Crystal  Space group  System  Functional  Result  expt.
O3-CoLiO2  -  -  r2SCAN meta-GGA  ρ 5.12 g/cm3; ΔE vs. competing phases -56 meV per atom; atomisation energy per atom 4.75 eV atom⁻¹  density = 5.2 g/cm³ (α-NaFeO2 type, theoretical (fully dense) value)
β-HfNBr  -  -  r2SCAN+rVV10  ρ 8.23 g/cm3; ΔE vs. competing phases -157 meV per atom; atomisation energy per atom 6.27 eV atom⁻¹  -
monoclinic Rb<sub>4</sub>PdC<sub>16</sub>Cl<sub>6</sub>  #8  -  r2SCAN+rVV10  ρ 2.86 g/cm3; ΔE vs. competing phases 31 meV per atom; atomisation energy per atom 5.89 eV atom⁻¹  -
tetragonal BaInTeF  #129  -  r2SCAN+rVV10  ρ 5.73 g/cm3; atomisation energy per atom 4.17 eV atom⁻¹  -
orthorhombic CaSc<sub>2</sub>NiC<sub>4</sub>  #71  -  r2SCAN meta-GGA  ρ 4.08 g/cm3; atomisation energy per atom 5.93 eV atom⁻¹; density of states at the Fermi energy 0.40 per eV per atom  -
beta-Li<sub>5</sub>AlO<sub>4</sub>  -  -  DFT (PBE)  ρ 2.20 g/cm3; ΔE vs. competing phases -24 meV per atom; atomisation energy per atom 4.61 eV atom⁻¹  Li5AlO4 (phase not stated): density = 2.22 g/cm³
rhombohedral TaTe<sub>2</sub>  #160  -  rev-vdW-DF2  ρ 9.02 g/cm3; ΔE vs. competing phases 38 meV per atom; density of states at the Fermi energy 1.05 per eV per atom  TaTe2 (C2/m): density = 9.4 g/cm³
monoclinic CaMgO<sub>2</sub>  #11  spin polarisation off  r2SCAN+U  ρ 3.47 g/cm3  -
cubic V<sub>3</sub>AlC  #221  -  r2SCAN meta-GGA  ρ 5.03 g/cm3; atomisation energy per atom 5.39 eV atom⁻¹  -
orthorhombic EuAlBS<sub>4</sub>  #23  -  r2SCAN+rVV10  ρ 3.68 g/cm3; ΔE vs. competing phases 40 meV per atom; atomisation energy per atom 4.87 eV atom⁻¹  -
trigonal NaGeAsTe<sub>3</sub>  #156  -  r2SCAN+rVV10  ρ 5.54 g/cm3; ΔE vs. competing phases 53 meV per atom; atomisation energy per atom 2.91 eV atom⁻¹  -
monoclinic Co2KS4Tc  #8  -  r2SCAN+rVV10  ρ 3.38 g/cm3; atomisation energy per atom 4.37 eV atom⁻¹; density of states at the Fermi energy 0.186 per eV per atom  -
monoclinic CaY<sub>2</sub>Te<sub>4</sub>  #10  -  r2SCAN+rVV10  ρ 5.05 g/cm3; ΔE vs. competing phases 13 meV per atom; atomisation energy per atom 4.73 eV atom⁻¹  -
CaPtSi3  Cmm2  -  r2SCAN meta-GGA  ρ 5.73 g/cm3; atomisation energy per atom 5.00 eV atom⁻¹; density of states at the Fermi energy 0.264 per eV per atom  -
tetragonal BeB<sub>2</sub>O<sub>4</sub>  #82  -  DFT (PBE)  ρ 3.17 g/cm3; atomisation energy per atom 6.53 eV atom⁻¹  -
monoclinic TaTeI<sub>3</sub>  #12  -  r2SCAN+D4  ρ 6.35 g/cm3; ΔE vs. competing phases 66 meV per atom; density of states at the Fermi energy 0.24 per eV per atom  -
tetragonal Mn<sub>4</sub>Fe<sub>5</sub>Co  #99  -  r2SCAN meta-GGA  ρ 7.36 g/cm3; density of states at the Fermi energy 0.61 per eV per atom  -
triclinic PdAs<sub>2</sub>  #2  -  r2SCAN+rVV10  ρ 7.40 g/cm3; atomisation energy per atom 3.76 eV atom⁻¹; density of states at the Fermi energy 0.214 per eV per atom  PdAs2 (pyrite, Pa-3): density = 7.935 g/cm³ (298 K)
Ir2TaAl  I4/mmm  -  DFT (PBEsol)  ρ 16.60 g/cm3; density of states at the Fermi energy 0.23 per eV per atom  -
NiAs-type TiSb  #194  -  r2SCAN meta-GGA  ρ 6.39 g/cm3; ΔE vs. competing phases -53 meV per atom; atomisation energy per atom 4.18 eV atom⁻¹; density of states at the Fermi energy 0.83 per eV per atom  -
hexagonal TlCl<sub>3</sub>  #176  -  r2SCAN+rVV10  ρ 4.61 g/cm3; atomisation energy per atom 2.42 eV atom⁻¹  TlCl3 (C2/m): density = 4.7 g/cm³ (298 K), cohesive energy = 2.23 eV per atom (heats of formation)
hexagonal Hf<sub>2</sub>Zr<sub>3</sub>S<sub>3</sub>  #187  -  r2SCAN meta-GGA  ρ 7.77 g/cm3; ΔE vs. competing phases 33 meV per atom; atomisation energy per atom 6.19 eV atom⁻¹; density of states at the Fermi energy 0.41 per eV per atom  -
hexagonal ThNiAl  #189  -  r2SCAN meta-GGA  ρ 9.10 g/cm3; ΔE vs. competing phases -55 meV per atom; atomisation energy per atom 5.33 eV atom⁻¹; density of states at the Fermi energy 0.37 per eV per atom  -
orthorhombic Li<sub>2</sub>CoO<sub>3</sub>  #43  -  r2SCAN+U  ρ 4.21 g/cm3  -